{"formula": "Ba₅Au₅Zn₂", "sg": "#12", "xc": "r2SCAN", "remark": "metallic, and in good metals electrons carry most of the heat", "K/μ": 2.84, "longitudinal sound velocity [km s⁻¹]": 2.41, "shear-wave speed c_s [km s⁻¹]": 1.18, "average sound velocity [km s⁻¹]": 1.33, "Debye temp. [K]": 126, "κ_min [W/(m·K)]": 0.27}
{"formula": "K3CuO2", "sg": "P41212", "xc": "r2SCAN", "stiffness matrix element C11 [GPa]": 63.4, "stiffness matrix element C12 [GPa]": 23.8, "stiffness matrix element C13 [GPa]": 21.1, "stiffness matrix element C33 [GPa]": 45.3, "stiffness matrix element C44 [GPa]": 14.1, "stiffness matrix element C66 [GPa]": 14.3}
{"formula": "Zr₄GeC₂P", "sg": "#187", "xc": "HSE06", "theoretical VBM–CBM gap [eV]": 0.00}
{"formula": "t-HfO₂(100) with a GeSb₂Te₄(0001) overlayer, coincidence cell 3", "xc": "r2SCAN+rVV10", "work per unit area to separate the interface into two free surfaces [J/m²]": 0.507, "shortest film–substrate distance [Å]": 3.16, "interfacial dipole [eV]": -0.426}
{"formula": "La8PdIn2", "sg": "Immm", "xc": "r2SCAN", "color coordinate L*": 82, "color coordinate a*": 1, "color parameter b*": 1, "CIELAB chroma C*": 1}
{"formula": "Na₄Al₂Sc₂Te₅Se₃", "sg": "#8", "xc": "B3PW91", "theoretical VBM–CBM gap [eV]": 1.20}
{"formula": "ZrMnCuSi₂", "sg": "#119", "xc": "r2SCAN", "ρλ along the worst axis [×10⁻¹⁶ Ω m²]": 47.0}
{"formula": "YCuOS", "sg": "#59", "xc": "r2SCAN", "K/μ": 4.39, "longitudinal sound velocity [km s⁻¹]": 5.28, "shear-wave speed c_s [km s⁻¹]": 2.21, "average sound velocity [km s⁻¹]": 2.50, "Debye temp. [K]": 289, "κ_min [W/(m·K)]": 0.81}